compound; symmetry; theory; result
rhombohedral Mn2Bi2SrO8; R-3; PBE+U; unit-cell volume (hexagonal axes, Z = 3) 693.4 Å³
monoclinic ReSc4Lu2N8; C2/m; DFT-r2SCAN; "volume of the conventional unit cell 368.1 Å³; number of atoms in the cell 30"
cubic In2AuPd; Fm-3m; r²SCAN+rVV10; "unit cell volume (16 atoms) 293.3 Å³; volume per atom 18.33 Å³"
Si; -; SCAN; volume of the unit cell (8 atoms) 160.5 Å³